Computed values

Within r2SCAN+rVV10, trigonal Ba(BF4)F in P3, trigonal is found to have a unit-cell volume of 94.01 Å³, a number of formula units Z of 1 and a volume per atom of 13.43 Å³.
tetragonal InAlN2 in P-4m2, tetragonal was studied in PBEsol+D3, where its unit-cell volume equals 51.08 Å³ and its number of formula units Z equals 1.
Within HSE06, orthorhombic RuPt4NiGe4 in Amm2, orthorhombic is found to have a unit-cell volume (Z = 2) of 304.3 Å³.
ZrVW in P4/nmm was studied in PBEsol, where its unit-cell volume equals 100.1 Å³, its number of formula units Z equals 2 and its volume per atom equals 16.68 Å³.
Within PET-OMat-S (machine-learned potential), B82 Ni2In is found to have a unit-cell volume (6 atoms) of 84.05 Å³.
MgCuAs in P4/nmm was studied in HSE06, where its unit-cell volume (Z = 2) equals 99.44 Å³ and its volume per atom equals 16.57 Å³.
Li4IrO5 in C2/c was studied in r²SCAN, where its unit-cell volume equals 343.2 Å³ and its number of formula units Z equals 4.
Within PET-OMat-S+D3(BJ) (machine-learned potential), monoclinic ordered Sc1.5Al0.5YN3 in C2, monoclinic is found to have a unit-cell volume of 285.7 Å³ and a number of atoms in the cell of 24.
Within r2SCAN+rVV10, orthorhombic Hg2PBr in Pmma, orthorhombic is found to have a unit-cell volume of 227.8 Å³ and a number of atoms in the cell of 8.
Within PBE, AlBN2 in P3m1 is found to have a unit-cell volume (Z = 1) of 33.45 Å³.
monoclinic Rb2Tl2PbO6 in C2/m, monoclinic was studied in r²SCAN, where its unit-cell volume (22 atoms) equals 396.0 Å³.
Pd5SiP in P4/mmm was studied in PET-OMat-S (machine-learned potential), where its unit-cell volume equals 103.8 Å³, its number of formula units Z equals 1 and its volume per atom equals 14.83 Å³.
monoclinic zinc tin trioxide in Cm, monoclinic was studied in PBEsol (remark: doubtful), where its unit-cell volume equals 235.4 Å³ and its number of atoms in the cell equals 20.
Within PBE, trigonal GaAl2SbAs2 in P3m1, trigonal is found to have a unit-cell volume of 154.7 Å³ and a number of formula units Z of 1.
trigonal La3Tl2Ga in P-3m1, trigonal was studied in HSE06, where its unit-cell volume equals 179.8 Å³ and its number of formula units Z equals 1.
CsLaSTe in R3m was studied in PET-MAD-S 1.6 (machine-learned potential), where its unit-cell volume (hexagonal axes) equals 448.7 Å³, its number of formula units Z equals 3 and its volume per atom equals 37.39 Å³.
trigonal PbCdTe2 in P3m1, trigonal was studied in PET-OMAD-S (machine-learned potential), where its unit-cell volume (Z = 1) equals 158.7 Å³.
triclinic C16H16NO2Ru in P-1, triclinic was studied in r2SCAN+rVV10, where its unit-cell volume equals 667.4 Å³ and its number of atoms in the cell equals 72.
Within r2SCAN+D4, ZnSi2 in P63/mmc is found to have a unit-cell volume of 138.5 Å³ and a number of atoms in the cell of 6.
Within r²SCAN, Sr2LaAu6 in P6/mmm is found to have a unit-cell volume (Z = 1) of 224.7 Å³.
Within PET-MAD-S 1.6 (machine-learned potential), Cs4SeS5 in Cm is found to have a unit-cell volume of 705.9 Å³ and a number of atoms in the cell of 20.
orthorhombic YPt2 in Imma, orthorhombic was studied in r²SCAN, where its unit-cell volume equals 240.2 Å³ and its number of atoms in the cell equals 12.
orthorhombic Al2VO4 in Imma, orthorhombic was studied in HSE06, where its unit-cell volume (28 atoms) equals 267.1 Å³ and its volume per atom equals 9.540 Å³.
orthorhombic nickel monogermanide in Pnma, orthorhombic was studied in r²SCAN, where its unit-cell volume equals 106.2 Å³ and its number of atoms in the cell equals 8.